DFT results

melt-quenched amorphous Al0.68Hf0.32O1.66
functional: r2SCAN+rVV10
remark: a learned potential made the glass
harmonic heat capacity at 100 K: 0.148 J/g·K
harmonic heat capacity at 150 K: 0.243 J/g·K
harmonic heat capacity at 200 K: 0.326 J/g·K
harmonic heat capacity at 250 K: 0.393 J/g·K
harmonic heat capacity at 300 K: 0.445 J/g·K
harmonic heat capacity at 400 K: 0.514 J/g·K

defect chalcopyrite mercury gallium sulfide in I-4
functional: r2SCAN+D3
theoretical Eg: 2.11 eV
measured: band gap 2.84 eV (single crystal, photoelectric measurements)

Nb2CrHfC4 in C2/m, spins alternating (110) planes
functional: PBEsol
net spin moment: 0.00 μB per atom

RuNb2Te4, (110) slab, about 11 Å thick (on the ordered crystal's own axes)
functional: HSE06
near-Fermi-level density of states (DOS, window half-width ≈ 0.2 eV): 0.272 states/eV per atom

SnInCo in P4/nbm, 2 + 2 superlattice
functional: HISS
near-Fermi-level density of states (DOS, window half-width ≈ 0.4 eV): 0.334 states/eV per atom

Ga2Sr8O in C2/m
functional: r2SCAN+rVV10
gallium electric field gradient (Vzz): 1.82 ×10²¹ V/m²
ηQ(Ga): 0.69
abs(CQ) for Ga: 7.52 MHz
highest NQR transition frequency for Ga: 4.05 MHz
oxygen electric field gradient (Vzz): -3.69 ×10²¹ V/m²
ηQ(O): 0.54

RuFeCo2S5 in I-4
functional: r2SCAN+rVV10
average volume per atom: 15.5 Å³/atom

La2Mn2Si2C in C2/m
functional: r2SCAN
largest local spin moment inside an integration sphere: 2.44 Bohr magnetons

Sc5GeTe4 in I4/m
functional: r2SCAN+rVV10
average volume per atom: 24.4 Å³/atom

Sn3AuPt4Ba2 in P-4m2
functional: r2SCAN
volume-specific absorption cross-section σ_abs/V of a small sphere in H₂O (400–700 nm): 25 μm²/μm³
volume-specific absorption cross-section σ_abs/V of a small sphere in H₂O (700–1350 nm): 6.8 μm²/μm³

Zn3Ag2Zr in P4/mmm
functional: r2SCAN
4d-projected local density of states at the Fermi level per eV per zirconium atom: 1.20
4d-projected local density of states at the Fermi level per eV per silver atom: 0.036
3d-projected local density of states at the Fermi level per eV per zinc atom: 0.009

Sn3Al2Ba3 in Cmcm
functional: r2SCAN
ħω_p: 1.64 eV
root mean square (RMS) electron velocity on the Fermi surface: 3.66 ×10⁵ m/s
interconnect figure of merit ρλ: 70.0 ×10⁻¹⁶ Ω m²
minimum plasma frequency: 1.08 eV
maximum plasma energy ħω_p: 2.21 eV
resistivity × MFP along the best axis: 39.3 ×10⁻¹⁶ Ω m²

Sn3Ir2RhLa3 in P-62m
functional: r2SCAN
Ir 5d PDOS per atom integrated over occupied states: 8.1
occupied Ir 5d band center relative to the Fermi level: -2.25 eV
Sn 5s PDOS per atom integrated over occupied states: 1.3
occupied Sn 5s band center relative to the Fermi level: -7.56 eV
Sn 5p PDOS per atom integrated over occupied states: 2.7
occupied Sn 5p band center relative to the Fermi level: -2.77 eV

IrPCl2 in P3m1
functional: r2SCAN+rVV10
energy offset between the first and second valence bands: 0.00 eV

RhBiS in P213, at 300 K
functional: r2SCAN
phonon frequency below which 50% of the heat is carried: 48 1/cm
phonon frequency below which 90% of the heat is carried: 67 1/cm

Ir2Rh9Ni in P4/mmm
functional: r2SCAN
N(EF): 1.11 per eV per atom